DFT results

At the DFT-PBE level, CdZnS2 (P-4m2) shows a volume of the conventional unit cell of 91.92 Å³, a number of atoms in the cell of 4 and a volume per atom of 22.98 Å³.

At the DFT-PBE level, Hf2ZnBi2 (Immm) shows a unit cell volume of 242.0 Å³ and a number of atoms in the cell of 10.

According to r²SCAN+rVV10, BaB₃N₃F₂ (P1̄) has a unit-cell volume of 224.6 Å³ and a number of formula units Z of 2.

At the DFT-PBEsol level, In4AlBi2Sb3 (P1) shows a unit cell volume of 346.5 Å³, a number of atoms in the cell of 10 and a volume per atom of 34.65 Å³.